Calculated properties

1. SnGe2W3O15 (Cm): DFT-PBEsol unit cell volume 495.4 Å³, number of atoms in the cell 42